With rVV10, we obtain for Sc2IrRhPt2Zn2 [P-4m2] (remark: doubtful: it includes the strain energy of another functional's geometry) an energy of mixing from ScRhPtZn and ScIrPtZn in the F-43m structure of -0.792 meV/atom.